r2SCAN+D3(BJ)-ATM+SOC gives SnRh₃Sr₂ (space group R3̄m, rhombohedral) a volume per atom of 20.3 Å³ per atom.
r²SCAN gives GaCo₄Hf (space group F4̄3m, cubic) an imaginary part of the interband dielectric function at 3 eV of 18 and an imaginary part of the interband dielectric function at 5 eV of 10.
SevenNet-l3i5 (machine-learned potential) gives Rh₂MgCaC₂ (space group Fmmm, orthorhombic) (on the lattice of CaMgRh2N2) a min. optical phonon freq. at Γ (imag. as negative) of -93.31 cm^-1.
r²SCAN gives the (10-11) surface of LiSr3RuO6 (space group R-3c) (remark: may be polar) a surface energy σ of 1.24 J m⁻².
PET-MAD-S 1.6+D3(BJ) (machine-learned potential) gives Mg3ZnO4 (space group R-3m) an orientation-averaged phonon thermal conductivity at 300 K of 13.93 W m-1 K-1, a κL (⊥ c, 300 K) of 16.87 W m-1 K-1, a lattice thermal conductivity κL along c at 300 K of 8.056 W m-1 K-1 and a Tr(κL)/3 at 300 K with zero isotopic mass variance of 14.67 W m-1 K-1.
r2SCAN+rVV10 gives CsLiPaTe3 (space group P21/m) an E above hull of 5 meV per atom, a cohesive energy Ec of 4.02 eV/atom, a crystallographic density Dx of 5.42 g/cm3 and a formation enthalpy with spin-orbit coupling of -1.217 eV/atom.
r2SCAN+rVV10 predicts that CuSbTe (space group C2/m, monoclinic) has a stiffness coefficient c46 of 0.6 GPa.
r²SCAN predicts that TaAu5 (space group C2/m) (at 6 GPa) has a cell parameter a of 12.23 angstrom, a b lattice parameter of 2.852 angstrom, a c of 6.046 angstrom, a crystallographic density Dx of 18.96 g/cm3, a mean nearest-neighbour (NN) spacing of 2.823 angstrom and a shortest Au–neighbor distance in the first coordination shell of 2.807 angstrom.
r²SCAN predicts that a Fe₂LuSi₂(101) slab (space group I4/mmm, tetragonal) (outermost layer half a plane of Lu, subsurface Fe) has an E_vac − EF of 3.49 eV.
r2SCAN+rVV10 gives C28H20CoN8O12 (space group C2) an opposite-spin valence band edge below the VBM of 0.55 eV and a conduction band edge splitting ΔEc between spin channels of 0.01 eV.
HSE06 gives Ba3Fe2TiO8 (space group Ama2) a calculated bandgap of 3.06 eV.
r²SCAN predicts that Mg6IrIn2 (space group P-62m) has an average atomic basin volume of magnesium from Bader analysis of 7.6 Å³, an average atomic basin volume of iridium from Bader analysis of 48.8 Å³ and an average atomic basin volume of indium from Bader analysis of 45.7 Å³.